Computed values

Calculations on CrFeGe2 (space group Fm-3m) with PBEsol (remark: another spin order may be lower) yield a total moment μ_tot of 1.80 μB per formula unit.
Calculations on MnPuCl6 (space group C2/m) with r²SCAN+U+rVV10 yield a total magnetic moment of 0.00 μB/formula unit.